Q: What does r²SCAN+rVV10 give for an AlGe8Sb(010) slab (space group Imm2)?
A: The electron work function is 4.8 eV.

Q: What does r²SCAN shifted to the HSE06 gap give for Li2CuPdCl6 (space group P1)?
A: The calculated absorption threshold measured from the band-gap energy is 0.05 eV, the optical absorption edge at 10 μm⁻¹ (direct transitions only) is 2.21 eV, the direct optical absorption coefficient α at λ = 589 nm is 1.2 per μm and the ideal solar conversion efficiency of a 0.5 micron thick PV cell without phonon-assisted absorption is 20.4 %.

Task: estimate the DFT (r2SCAN) result for Ti5SiSb3 (space group P63/mcm).
Answer: volume-specific absorption cross-section σ_abs/V of a small sphere in H₂O (400–700 nm) 15 μm²/μm³ and volume-specific absorption cross-section σ_abs/V of a small sphere in H₂O (700–1350 nm) 5.4 μm²/μm³

Task: estimate the DFT (r2SCAN) result for orthorhombic BaSi2 (at a temperature of 600 K).
Answer: median MFP of heat-carrying phonons 16 nm, median phonon group velocity (heat-carrying modes) 2.2 km s⁻¹ and median lifetime of heat-carrying phonons 7.2 ps

Q: What does r²SCAN+rVV10 give for SmHoBr3 (space group C2/m)?
A: The nearest-neighbour Ho–Br distance is 2.87 Å and the nearest-neighbour Sm–Br distance is 2.88 Å.

Q: What does DFT (r2SCAN) give for HfPtCu (space group I4mm)?
A: The plasma frequency is 4.51 eV, the root-mean-square Fermi velocity is 6.21 ×10⁵ m/s, the ρλ is 15.6 ×10⁻¹⁶ Ω m², the ω_p,min is 4.09 eV, the maximum plasma frequency is 4.70 eV and the best-axis ρλ is 14.5 ×10⁻¹⁶ Ω m².

Q: What does r²SCAN+rVV10 give for In6GaBi4 (space group P-6m2)?
A: The reflectance dip wavelength is 580 nm and the reflectance at the dip minimum is 72 %.

Task: estimate the r²SCAN + SOC result for Au2SnS3 (space group Cmc21).
Answer: undoped Seebeck coefficient at 900 K -119 μV/K

Task: estimate the DFT (r2SCAN) result for MgPd4Sn (space group C2/m).
Answer: mean Bader effective charge Q_B of Mg 1.61 e, mean Bader effective charge Q_B of Pd -0.55 e and mean Bader effective charge Q_B of Sn 0.60 e

Task: estimate the DFT (r2SCAN) result for Ag2B2SeS3 (space group C2) (at a temperature of 300 K).
Answer: median MFP of heat-carrying phonons 5.3 nm, median phonon group velocity (heat-carrying modes) 1.7 km s⁻¹ and median lifetime of heat-carrying phonons 4.4 ps

Task: estimate the DFT (r2SCAN) result for FeGa2Se2S2 (space group C2).
Answer: m_h* (2° from c) 2.1 m0, hole effective mass at 2° from the normal to the bc plane 30 m0 and hole effective mass along b 43 m0

Q: What does r²SCAN+rVV10 give for melt-quenched amorphous Sn-Si-Mg-O (cation ratio Sn:Si:Mg = 66:20:14) (remark: a learned potential made the glass; this method failed its lab check; its conductivities tend to be low)?
A: The Allen–Feldman thermal conductivity κ_AF at 300 K is 0.722 W/mK and the thermal diffusivity at 300 K is 0.310 mm²/s.

Task: estimate the GW (G0W0@r²SCAN) result for SrScInSnO6 (space group R3).
Answer: calculated minimum direct band gap 4.495 eV

Q: What does hybrid DFT (HSE06) give for Ce4N2Te3 (space group C2/m)?
A: The calculated band-gap energy is 1.0 eV.

Task: estimate the DFT (LDA) result for VPd2Cu (space group P4/mmm).
Answer: density of states within about 0.2 eV of the Fermi energy 0.853 states/eV per atom, avg. Fermi velocity v_F 3.489 10⁵ m/s, polycrystalline shear modulus in the Voigt-Reuss-Hill approximation 86.88 GPa, modulus of elasticity (Hill average) 230.1 GPa, elastic stiffness constant C11 352.4 GPa and elastic stiffness constant C12 127.3 GPa

Q: What does r²SCAN+rVV10 give for CuGa2AlO5 (space group P3m1)?
A: The average volume per atom is 10 Å^3/atom.

Task: estimate the DFT (r2SCAN) result for wurtzite-derived orthorhombic ZnSnN2 (space group Pna21).
Answer: optical permittivity ε_opt 7.58, lattice contribution to the permittivity ε_latt 4.99, n 2.75, optical birefringence 0.049, sub-bandgap reflectance 0.218 and optical polarizability 8.84 Å³ per formula unit

Q: What does DFT (r2SCAN) give for Na3AgIn2 (space group Fd-3m)?
A: The plasma frequency is 2.50 eV, the root-mean-square Fermi velocity is 3.82 ×10⁵ m/s and the ρλ is 33.7 ×10⁻¹⁶ Ω m².

Task: estimate the r²SCAN with HSE06 band edges result for Er on In's site in ZnInPS (space group R3m) (in the growth that favours it most).
Answer: formation energy with the Fermi level at midgap 1.54 eV

Task: estimate the DFT (r2SCAN) result for CuGeON (space group Pmc21).
Answer: volumetric mass density 5.23 g/cc, formation energy with respect to competing phases 102 meV per atom and crystal binding energy relative to isolated atoms 4.48 eV per atom

Q: What does hybrid DFT (HSE06) give for Mg2LaSmCu4 (space group P-6m2) (-1% uniaxial strain along [0001])?
A: The density of states within about 0.2 eV of the Fermi energy is 0.528 states/eV per atom, the spin polarization near E_F is 18.63 % and the largest on-site spin moment is 5.702 μ_B.

Q: What does r²SCAN+rVV10 give for amorphous In84Si16 oxide (remark: a learned potential made the glass; this method failed its lab check; its conductivities tend to be low)?
A: The κ_AF at 600 K is 0.800 W/mK.

Q: What does HSE06 + SOC give for electrons in Mg2SnS4 (space group Pnma)?
A: The maximum S²σ/τ at 300 K is 13 ×10¹⁰ W/(m K² s), the maximum S²σ/τ at 600 K is 24 ×10¹⁰ W/(m K² s) and the maximum S²σ/τ at 900 K is 30 ×10¹⁰ W/(m K² s).

Q: What does PET-OMat-S (machine-learned potential) give for Mg3STe2 (space group Imm2)?
A: The E_f is -1.0 eV per atom.

Task: estimate the DFT (r2SCAN) result for Y2MgPd9 (space group P4/mmm).
Answer: avg. Im ε_inter for λ from 800 to 2500 nm 20

Task: estimate the DFT (r2SCAN) result for Tl2PaNpO6 (space group I4/mmm).
Answer: average volume per atom 16 Å^3/atom

Q: What does DFT (r2SCAN) give for CuAgGa (space group C2/m)?
A: The electronic density of states at the Fermi level N(E_F) is 0.24 per eV per atom.

Task: estimate the r²SCAN+rVV10 result for melt-quenched amorphous Nb21.2Te8.6O70.2 (remark: a learned potential made the glass).
Answer: harmonic lattice specific heat C_V at 100 K 0.195 J g⁻¹ K⁻¹, harmonic lattice specific heat C_V at 150 K 0.287 J g⁻¹ K⁻¹, harmonic lattice specific heat C_V at 200 K 0.356 J g⁻¹ K⁻¹, harmonic lattice specific heat C_V at 250 K 0.408 J g⁻¹ K⁻¹, harmonic lattice specific heat C_V at 300 K 0.447 J g⁻¹ K⁻¹ and harmonic lattice specific heat C_V at 400 K 0.498 J g⁻¹ K⁻¹

Task: estimate the r²SCAN+rVV10 shifted to the HSE06 gap result for PbInS2Br (space group P21/m).
Answer: calculated absorption threshold measured from the band-gap energy 0.72 eV, optical absorption edge at 10 μm⁻¹ (direct transitions only) 3.55 eV, direct optical absorption coefficient α at λ = 589 nm 0.00 per μm and ideal solar conversion efficiency of a 0.5 micron thick PV cell without phonon-assisted absorption 4.2 %

Task: estimate the DFT (r2SCAN) result for LaMnRuP2 (space group I-4m2).
Answer: stiffness matrix element C11 218 GPa, stiffness matrix element C12 76.7 GPa, stiffness matrix element C13 85.7 GPa, stiffness matrix element C33 126 GPa, stiffness matrix element C44 49.7 GPa and stiffness matrix element C66 68.3 GPa

Task: estimate the r²SCAN+rVV10 result for melt-quenched amorphous Zr25.9Pb11.1O63 (remark: a learned potential made the glass).
Answer: gravimetric density 6.417 g/cc, Young's modulus 85.939 GPa, cation coordination number (mean) 5.928, average bond length 2.213 Å and ΔE_form -3.101 eV per atom

Task: estimate the hybrid DFT (HSE06) result for FeRuTe4 (space group P2/m).
Answer: calculated band-gap energy 1.0 eV